First-principles data

| formula | symmetry | case | functional | remark | result |
|---|---|---|---|---|---|
| Ni1 Pd1 Pt2 Sc4 | R-3m | at 8 GPa | GGA-PBEsol | - | average DOS within approximately ±0.2 eV of the Fermi level 0.665 states/eV per atom |
| NiPdAlF6 | C2/c | - | r2SCAN+U | - | asymptotic Curie temperature -20 K |
| chalcopyrite MgSnSb<sub>2</sub> | - | Sb vacancy (V<sub>Sb</sub>) | HSE06 hybrid DFT | - | (+/0) level relative to the valence band maximum 0.19 eV; (+/0) level's depth below the conduction band minimum 0.84 eV; (0/-) level relative to the valence band maximum 0.49 eV; (0/-) level's depth below the conduction band minimum 0.53 eV |
| Hf1 Rb2 Se6 U2 | C2/m | - | r2SCAN+rVV10 | - | E_above_hull 17 meV/atom; cohesive energy (E<sub>coh</sub>) 4.91 eV atom⁻¹; density 6.08 g/cm3; ΔE<sub>f</sub> with SOC -1.569 eV atom⁻¹ |
| Cd5ZnS3Te3 | Cm | neutral Te-on-Cd antisite (site 4 of 5), 36-atom cell | HSE06 hybrid DFT | - | calculated largest E<sub>g</sub> near the Fermi energy 1.079 eV; calculated energy separation between the highest filled and lowest empty states 1.079 eV |
| Cl2 Se2 Th1 | C2/m | - | rVV10 | - | calculated energy gap 0.7 eV |
| As4Se3 | Pnma | - | r2SCAN meta-GGA | - | position of the strongest Raman peak above 50 cm⁻¹ 239 1/cm; Raman scattering efficiency of the strongest peak above 50 cm⁻¹ 3920.2 10⁻⁹ per cm and steradian; Raman efficiency summed over all non-longitudinal modes above 50 cm⁻¹ 10725.3 10⁻⁹ per cm and steradian; area of the dominant Raman line normalised to that of the whole spectrum 37 %; maximum phonon frequency ω<sub>max</sub> at the Gamma point (no NAC) 277 1/cm |
| In3O4F | Cc | - | r2SCAN meta-GGA | - | F 2p electron count per atom (filled states) 5.5; fluorine 2p band centre (filled states only, valence band top at zero) -4.36 eV |
| Ag1 Zn1 Zr1 | P-6m2 | - | r2SCAN meta-GGA | - | maximum ρλ over the transport axes 27.3 ×10⁻¹⁶ Ω m² |
| Sn1 Zn12 | I4/mmm | - | r2SCAN meta-GGA | - | R(450 nm) 87 %; R(550 nm) 86 %; R(633 nm) 86 %; R(650 nm) 86 % |
| LiRh3Zn4 | I4/mmm | (101) surface | r2SCAN meta-GGA | - | surface energy σ 1.6 J m⁻² |
| amorphous Ta48Hf26Al15Nb11 oxide | - | - | r2SCAN+rVV10 | a learned potential made the glass | mean Born effective charge of aluminum 3.27 e; mean Born effective charge of hafnium 5.12 e; mean Born effective charge of niobium 5.65 e; mean Born effective charge of oxygen -2.34 e; mean Born effective charge of tantalum 5.72 e |
| MoCrIr2 | P4/mmm | - | r2SCAN meta-GGA | - | Cr-site V<sub>zz</sub> -1.01 ×10²¹ V/m²; EFG asymmetry parameter η at the Cr site 0.00; absolute value of the nuclear quadrupole coupling constant of chromium 3.66 MHz; frequency of the uppermost Cr NQR line 1.83 MHz |
| Ba2 Cr1 O4 | Pnma | - | r2SCAN+U | - | depth of the opposite-spin VBM below the overall VBM 0.06 eV; fully spin-polarised energy range at the bottom of the conduction band 0.20 eV |
| Ba2 Sc3 Sn4 | P2<sub>1</sub>/c | - | r2SCAN meta-GGA | - | DOS at E<sub>F</sub> with SOC 0.23 per eV per atom |
| Al1 Cu1 Ga1 O4 | P4<sub>1</sub>22 | - | r2SCAN+U | - | mean atoms-in-molecules (AIM) basin volume for Cu 8.5 Å³; mean atoms-in-molecules (AIM) basin volume for Ga 8.7 Å³; mean atoms-in-molecules (AIM) basin volume for Al 3.2 Å³; mean atoms-in-molecules (AIM) basin volume for O 12.0 Å³ |